Simulation summary

We ran r²SCAN+D3(BJ)+SOC on In3Mg2Ca3 (No. 71) (remark: doubtful: it includes the strain energy of another functional's geometry) and found that its energy of formation is -0.4 eV per atom.
When mercury at the zinc position (site 2 of 2) in Zn2PdBa (No. 160) (1 out of 16) is calculated with PBEsol, the density of states within about 0.4 eV of the Fermi level is 0.528 states/eV per atom.
When a Li/Si(111) Schottky junction is calculated with r²SCAN, the interface energy is -0.52 J/m².
When ZnBeO2 (I-42d) is calculated with full matrix elements in PBEsol, on HSE06's bands, the electron mobility from full matrix elements is 190 cm²/(V s).
We ran HSE06 on TiMgN2 (No. 122) and found that its calculated least direct gap is 3.82 eV.
We ran r²SCAN+rVV10 with HSE06 band edges on chlorine at the oxygen position in C16H16O5S (No. 2) (atomic position 2i: 0.1, 0.23, 0.45) (remark: further charges may be stable) and found that its zero phonon line (electron capture at charge +1) is 2.74 eV, its relaxation energy (electron capture at charge +1) is 0.32 eV, its mean phonon energy (electron capture at charge +1) is 101 meV, its emission peak if radiative (electron capture at charge +1) is 2.42 eV and its emission width at 300 K (electron capture at charge +1) is 0.43 eV.
We ran r²SCAN+rVV10 on tetragonal Ca4Sb2O(001)/monoclinic Y2MoO6(100) and found that its work of separation is 1.01 J/m², its shortest distance across is 2.23 Å and its interface dipole is -0.18 eV.
When Al2GaRhSc3Si2 (No. 38) is calculated with r²SCAN, the volume is 17 Å³ per atom.
We ran r²SCAN+rVV10 on ScCdAgCl6 (No. 163) and found that its electron mass (in the ab plane) is 3.3 m_e and its electron mass (along c) is 7.2 m_e.
We ran r²SCAN on Zr8C4O (No. 115) (remark: without LO-TO splitting) and found that its top optical phonon is 578 cm⁻¹.
We ran r²SCAN on SnAl2Au2 (No. 194) and found that its plasma frequency is 6.10 eV, its rms Fermi velocity is 10.7 ×10⁵ m/s, its resistivity times mean free path is 14.5 ×10⁻¹⁶ Ω m², its lowest plasma frequency is 3.86 eV, its highest plasma frequency is 6.95 eV and its resistivity times mean free path along best axis is 11.0 ×10⁻¹⁶ Ω m².
We ran r²SCAN on Cd2OS (No. 8) and found that its largest shear thickness coupling k2 is 15.2 %, its largest clamped film e31f is 0.84 C/m² and its largest harvesting figure is 6.6 GPa.
When a molybdenum vacancy in molybdenum ditelluride (No. 187) (Wyckoff site 2h, x = 1/3, y = 2/3, z = 0.32) is calculated with r²SCAN+rVV10 with HSE06 band edges (remark: further charges may be stable), the zero phonon line (hole capture at charge -1) is 0.74 eV, the relaxation energy (hole capture at charge -1) is 0.10 eV, the mean phonon energy (hole capture at charge -1) is 12 meV, the lower bound on the Huang Rhys factor (hole capture at charge -1) is 8.7, the classical barrier to nonradiative capture (hole capture at charge -1) is 1.02 eV and the emission peak if radiative (hole capture at charge -1) is 0.64 eV.
We ran r²SCAN on TiZr5 (No. 38) and found that its elastic constant (C11) is 171 GPa, its elastic constant (C12) is 67.7 GPa, its elastic constant (C13) is 62.6 GPa, its elastic constant (C22) is 159 GPa, its elastic constant (C23) is 62.4 GPa and its elastic constant (C33) is 160 GPa.
When Ru2BaO6 (No. 55) is calculated with r²SCAN, the hole mass (along c) is 1.6 m_e, the hole mass (along a) is 2.6 m_e and the hole mass (along b) is 2.6 m_e.
We ran MACE-MPA-0 (machine-learned potential) on TaW2Ru2 (I4/mmm) and found that its elastic constant C44 is 101.2 GPa, its Poisson's ratio (Hill average) is 0.415, its longitudinal speed of sound in a polycrystal is 4.441 km/s, its transverse speed of sound in a polycrystal is 1.690 km/s and its elastic Debye temperature is 229.3 K.